RPBE predicts that D022 TiAl3 (I4/mmm) has a unit cell volume of 130.2 Å³, a number of atoms in the cell of 8 and a volume per atom of 16.28 Å³.
PET-MAD-S 1.6 (machine-learned potential) gives KRb3Ag4Se4 (No. 107) a unit cell volume of 667.7 Å³ and a number of atoms in the cell of 24.
DFT (PBEsol) predicts that CuGe2SSe2 (No. 44) has a unit cell volume (Z = 2) of 220.3 Å³.
DFT (r2SCAN) gives InGa2N2As (No. 8) a unit cell volume of 191.2 Å³ and a number of formula units Z of 2.
DFT (r2SCAN) predicts that stannite-type copper cadmium tin selenide has a unit cell volume of 392.8 Å³, a number of formula units Z of 2 and a volume per atom of 24.55 Å³.
DFT (r2SCAN) predicts that AgGaB4S8 (No. 81) has a unit cell volume (14 atoms) of 226.0 Å³.
rev-vdW-DF2 gives BiInO3 (bismuth indate) (No. 62) a unit cell volume of 278.4 Å³ and a number of atoms in the cell of 20.
PET-OMat-S (machine-learned potential) gives Hf3V5Zn2 (No. 38) a unit cell volume of 328.5 Å³, a number of formula units Z of 2 and a volume per atom of 16.42 Å³.